| Compound | Symmetry | Theory | Remark | Total magnetic moment [μB/formula unit] |
|---|---|---|---|---|
| intermetallic Co₃Ga₇ | Im3̄m | r2SCAN | - | 0.00 |
| intermetallic Nd₃MgIn₂ | P3̄m1 | r2SCAN | 4f moments left out | 0.00 |
| Pb₂MnO₄ (lead manganese oxide) | P4̄2₁c | SCAN | in its own antiferromagnetic order | 0.00 |
| Pm30CdN30S | R-3 | r2SCAN | 4f moments left out | 0.00 |
| Ba₂CoO₄ (barium cobalt oxide) | Pnma | r2SCAN+U | - | 0.00 |
| MnAlSi (manganese aluminum silicide) | P4/nmm | optB86b-vdW+SOC | - | 1.59 |
| MnCr₂WO₈ (manganese chromium tungsten oxide) | Cmmm | r2SCAN | other calculations of this phase find no net moment | 9.0 |
| CsAgPdTe₂ (cesium silver palladium telluride) | P2/m | r2SCAN | - | 0.00 |
| Cu₂MnSnSSe₃ | Cm | r2SCAN | other calculations of this phase find no net moment | 4.99 |
| Ag₁₁AlTcO₄(PO₄)₃ | P1 | r2SCAN | - | 0.00 |
| K₃Na₂Th₂F₁₃ (potassium sodium thorium fluoride) | Amm2 | r2SCAN | - | 0.00 |
| AlAsO₄ (aluminum arsenate) | I4₁md | r2SCAN+rVV10 | - | 0.00 |
| MnFeB | Ima2 | r2SCAN | - | 4.81 |
| intermetallic HfTaMn₂ | P4/mmm | PBEsol | - | 0.37 |
| KB3O5 | P21/c | r2SCAN+rVV10 | - | 0.00 |
| V(SH)S | P2₁/m | r2SCAN+rVV10 | - | 0.00 |